First-principles data

With DFT (r2SCAN), we obtain for the (110) face of tetragonal UCu4Al8 (I4/mmm, No. 139) (a half-occupied layer of Cu termination above 2 Al) a local magnetic moment of the topmost U atoms of 2.45 Bohr magnetons.
With HSE06+SOC, we obtain for holes in triclinic SrBi2B4O10 (P-1, No. 2) a peak τ-scaled power factor σS²/τ at room temperature of 11 ×10¹⁰ W/(m K² s), a peak τ-scaled power factor σS²/τ at 600 K of 10 ×10¹⁰ W/(m K² s) and a peak τ-scaled power factor σS²/τ at 900 K of 10 ×10¹⁰ W/(m K² s).
Calculations on tetragonal Sr2Pt3InSn4 (P-4m2, No. 115) with DFT (r2SCAN) yield a reflectivity (450 nm) of 44 %, a reflectivity (550 nm) of 55 %, a reflectivity (633 nm) of 52 % and a reflectivity (650 nm) of 52 %.
With DFT (r2SCAN), we obtain for trigonal BaCa2O3 (P-3m1, No. 164) an atomic volume of 16.0 A^3/atom.